Simulation summary

| Crystal | Space group | System | Functional | Remark | Surface energy σ [J m⁻²] |
|---|---|---|---|---|---|
| ThMoB4 | Cmmm | (010) surface, ending in Th over 2 B | r²SCAN | - | 2.42 |
| epsilon-Cu₃Sb(001) surface | - | - | r²SCAN | - | 0.35 |
| Ni₄SnSb₁₂(211) surface | Im-3 | ISPIN = 1 | r²SCAN | - | 0.47 |
| WAs₂(010) surface | Cmc2₁ | 5.9 Å thick | HSE06 | doubtful: it includes the strain energy of another functional's geometry | 1.08 |
| Zr₂Ge(321) surface | I4/mcm | - | LDA | - | 2.27 |
| CaBe₂P₂(10-11) surface | P-3m1 | - | r²SCAN | - | 0.53 |
| Ca₅MnO₆(131) surface | C2/m | - | r²SCAN | - | 0.76 |
| Ba₆CaMg(100) surface | I4/mmm | 12.7 Å thick | HSE06 | doubtful: it includes the strain energy of another functional's geometry | 0.31 |
| Tb₂TeS₂(103) surface | Immm | - | r²SCAN | - | 0.53 |
| Bi2SiO5 | Cmc21 | (310) surface, ending in O over O | r²SCAN | - | 0.76 |
| SrIr2O4 | P21/m | (101) surface | r²SCAN | - | 1.03 |
| Li₂SrCoO₄(001) surface | I-42m | - | r²SCAN | may be polar | 1.20 |